[r²SCAN+D3(BJ)] rhombohedral Bi₂Se₃, point defect Sr_Bi, 1 in every 14 substituted: theoretical largest energy gap near the Fermi level = 0.886 eV, theoretical electronic gap between occupied and empty levels = 0.000 eV [observed: undoped Bi2Se3 (R-3m): band gap = 0.3 eV (298 K)]
[r2SCAN] tetragonal HfAuIn (I4/mmm): interband ε2 at 3 eV = 20, interband ε2 at 5 eV = 5.4